Calculated properties

formula; space group; functional; result
rhombohedral Y4Au2ZnGa; R-3m; HSEsol; "conventional cell volume (hexagonal axes) 542.0 Å³; number of atoms in the cell 24; volume per atom 22.58 Å³"
monoclinic Be2Ge2As3P; C2; r²SCAN+rVV10; "conventional cell volume 304.0 Å³; number of formula units Z 2; volume per atom 19.00 Å³"
Zr6Co2Ag; Immm; DFT (r2SCAN); "conventional cell volume 710.3 Å³; number of formula units Z 4"
cubic TiFe4Pd; F-43m; MACE-MPA-0 (machine-learned potential); conventional cell volume (Z = 4) 314.7 Å³
monoclinic IrPtCo6Si4; Pm; PET-OMat-S (machine-learned potential); "conventional cell volume 140.9 Å³; number of atoms in the cell 12"
GeSnO2Br2; P4mm; DFT (LDA); "conventional cell volume 104.5 Å³; number of atoms in the cell 6"
cubic Y4Sn3; I-43d; DFT (r2SCAN); conventional cell volume (Z = 4) 803.9 Å³
tetragonal PdNiSi; P4/nmm; DFT (r2SCAN); "conventional cell volume (6 atoms) 75.40 Å³; volume per atom 12.57 Å³"
Mg3YSc3; P63/m; PET-OMAD-S (machine-learned potential); "conventional cell volume 337.8 Å³; number of atoms in the cell 14"
rhombohedral Ba8Ir4CuAu3; R3m; PET-OMat-S (machine-learned potential); conventional cell volume (hexagonal axes, Z = 3) 1864 Å³
rhombohedral B7NP3As3; R3m; DFT (PBEsol); conventional cell volume (hexagonal axes, 42 atoms) 490.1 Å³
tetragonal Na4H3F; P4/mmm; DFT (r2SCAN); "conventional cell volume (8 atoms) 105.2 Å³; volume per atom 13.15 Å³"